Within r2SCAN+rVV10, TcRb$_{6}$P$_{4}$ in P6$_{3}$mc is found to have an E$_{form}$ of -0.5 eV per atom.
Within r2SCAN+rVV10, Pt$_{2}$WSe$_{4}$Te$_{2}$ in C2/m is found to have an E$_{form}$ of -0.2 eV per atom.